Simulation summary

PET-MAD-S 1.6 (machine-learned potential) gives LaCuGa2Al4 (space group P4/mmm) a softest optical mode frequency at q = 0 (negative if unstable) of 83.89 cm-1.
rVV10 predicts that TeCl3 (space group Cm) (at 2 GPa) has a softest optical mode frequency at q = 0 (negative if unstable) of 52.64 cm-1.
DFT (PBEsol) gives In3AlP2Sb2 (space group P3m1) a softest optical mode frequency at q = 0 (negative if unstable) of 24.81 cm-1.
DFT (PBEsol) gives AlTaPt2 (space group Pmm2) a softest optical mode frequency at q = 0 (negative if unstable) of 58.63 cm-1.
DFT (r2SCAN) gives InGaZnO4 (space group R3m) (-0.75% axial strain in the [1-100] direction) a softest optical mode frequency at q = 0 (negative if unstable) of 89.34 cm-1, a mean electronic dielectric constant ε∞ of 4.075 and a polarization-averaged long-wavelength refractive index of 2.019. In the lab, unstrained InGaZnO4 (phase not stated) shows an electronic permittivity of 3.6.
MEAM (force field) predicts that NiCu2 (space group P-3m1) (+2.25% uniaxial strain along [11-20], other dimensions held) has a softest optical mode frequency at q = 0 (negative if unstable) of 99.94 cm-1.
HSE06+D3(BJ) predicts that Ti2NbTe2 (space group I4/mmm) has a softest optical mode frequency at q = 0 (negative if unstable) of 78.67 cm-1.
DFT (r2SCAN) predicts that Cd2Al2O5 (space group Ima2) has a softest optical mode frequency at q = 0 (negative if unstable) of -93.62 cm-1, a mean electronic dielectric constant ε∞ of 3.864 and a polarization-averaged long-wavelength refractive index of 1.966.
PET-OMat-S (machine-learned potential) predicts that AgAuNiSb (space group P3m1) has a softest optical mode frequency at q = 0 (negative if unstable) of 23.60 cm-1.
DFT (PBEsol) gives Hf2RuN3 (space group Immm) (with the lattice vectors of Hf2NbN3) a softest optical mode frequency at q = 0 (negative if unstable) of -153.0 cm-1.
DFT (PBEsol) predicts that InGa2PSb2 (space group P3m1) (remark: metallic, and in good metals electrons carry most of the heat; the lattice part leaves out scattering by electrons, so may be too high) has a softest optical mode frequency at q = 0 (negative if unstable) of 32.15 cm-1, an average κL at room temperature of 5.986 W/m·K, a lattice thermal conductivity perpendicular to the c axis at room temperature of 6.654 W/m·K and a mean phonon thermal conductivity κph at room temperature, excluding phonon-isotope scattering of 6.027 W/m·K.
SevenNet-l3i5 (machine-learned potential) gives Cd4Zn3S6Se (space group R3m) ((0001)-plane biaxial strain: +1%) a softest optical mode frequency at q = 0 (negative if unstable) of 23.16 cm-1.
DFT (PBEsol) gives Pb4Ta2O9 (space group P63/m) a softest optical mode frequency at q = 0 (negative if unstable) of -38.80 cm-1, a mean electronic dielectric constant ε∞ of 5.955, a polarization-averaged long-wavelength refractive index of 2.440 and a Δn (ne − no) of -0.301.
hybrid DFT (HSE06) predicts that CaZnSi (space group Imma) has a softest optical mode frequency at q = 0 (negative if unstable) of -124.3 cm-1.
SevenNet-0 (machine-learned potential) gives NbWPd2 (space group Pmmm) a softest optical mode frequency at q = 0 (negative if unstable) of 34.67 cm-1.
hybrid DFT (HSE06) gives Ca2NiPt3 (space group R-3m) a softest optical mode frequency at q = 0 (negative if unstable) of 73.65 cm-1.